| Crystal | Space group | System | Theory | Remark | Result |
|---|---|---|---|---|---|
| tetragonal SrTiO3 | - | Cu hopping between interstitial positions, 2+ charge state, unpaired electrons: 1 | CCSD(T) embedded in RPA+ | this method missed its lab check | migration barrier (in all three dimensions) 1.98 eV |
| GeBr2 | P6_3mc | - | r2SCAN+rVV10 | - | mean electron mass 0.37 m_e |
| trigonal TiTe2(0001) on a rhombohedral Bi2Te2Se(0001) substrate | - | - | r2SCAN+rVV10 | - | shortest distance across 3.69 Å; interface dipole 0.101 eV |
| Ca4GeP4 | P4_2/nmc | - | DFT (r2SCAN) | - | electron Frohlich coupling 0.827; electron polaron binding 32 meV; electron polaron mass 0.60 m_e; hole Frohlich coupling 1.14; hole polaron binding 44 meV; hole polaron mass 1.3 m_e |
| Ca2Cr2O5 | Ima2 | 300 K | r2SCAN+U | - | lattice thermal conductivity 3.7 W/(m K); isotopically pure lattice thermal conductivity 3.7 W/(m K); lattice thermal conductivity in 100 nm grains 3.0 W/(m K); lattice thermal diffusivity 1.4 mm²/s; isochoric heat capacity 2.65 MJ/(m³ K); heat capacity weighted anharmonic linewidth percent of frequency 3.0 |
| I41md NbP(001) on P63mc GaN(10-10) | - | - | r2SCAN+rVV10 | - | shortest distance across 2.08 Å |
| WNi6Zn | P4/mmm | -1% biaxial strain in the (001) plane | hybrid DFT (HSE06) | - | density of states within about 0.2 eV of the Fermi level 0.174 states/eV per atom; energy relative to the unstrained cell 2.364 meV/atom; mean in-plane stress, positive in tension -3.319 GPa |
| RhPd4Ni4(110) slab | I4/mmm | film thickness 11.2 Å | DFT (r2SCAN) | - | density of states within about 0.2 eV of the Fermi level 1.004 states/eV per atom; spin polarisation near the Fermi level -64.92 %; largest spin moment on one atom 1.090 μB |